Calculated properties

formula	space group	theory	average of the 3 shortest interatomic distances from the Sb site [Å]
AtSSb	P2_1/m, #11	DFT (r2SCAN)	2.643